Calculated properties

1. Rb2PdClF2Br (Amm2): HSE06 hybrid DFT mean distance from Cl to its nearest neighbour 2.317 Å